First-principles data

CuAuSeS3 (P21/m), (10-1) surface, ending in Se over 2 S, from the bulk band edges by r2SCAN meta-GGA → surface electron affinity 5.06 eV
Ba6PtAs2 (C2/m), (010) surface, 4.6 Å film by DFT (PBEsol) → surface electron affinity 2.22 eV
(010)-oriented PbC2O4·2H2O surface (Pnma), terminated by 2 O, with CH2 beneath, from the bulk band edges by HSE06 hybrid DFT → surface electron affinity 3.26 eV
ZnWO4, (001) film, about 8 Å thick ({101} on the underlying tetragonal axes), with Se for the outermost O by HSE12 → electron affinity 5.55 eV
(001)-oriented BaRh2Si9 surface (C2/c), Si-terminated, with 2 Si beneath, from the bulk band edges by r2SCAN meta-GGA → surface electron affinity 4.23 eV
(021)-oriented SSn surface (Cmcm), S-terminated, with Sn beneath, from the bulk band edges by r2SCAN+rVV10 → surface electron affinity 4.57 eV [measured: SSn (Pnma): surface electron affinity 3.65 eV (single crystal, 300 K, XPS and IPES)]
(100)-oriented F2HTl surface (I4/mcm), 11.7 Å film by DFT-LDA → surface electron affinity 3.77 eV
(100)-oriented As2Se3 surface (C2/m), Se-terminated, with As beneath, from the bulk band edges by HSE06 hybrid DFT → surface electron affinity 4.34 eV
PbTe, (11-20) film, about 11 Å thick, with Hg for the outermost Pb by HSE06 hybrid DFT → electron affinity 4.45 eV
(10-10)-oriented K2Mg2O7Si2 surface (P-31m), 13.2 Å film by r2SCAN meta-GGA → surface electron affinity 0.43 eV
(010)-oriented BaBr2HgO2Pb surface (Cm), 10.3 Å film by r2SCAN meta-GGA → surface electron affinity 2.21 eV
(011)-oriented CrN surface (Immm), terminated by a half-occupied layer of Cr, with N beneath, from the bulk band edges by r2SCAN meta-GGA → surface electron affinity 3.95 eV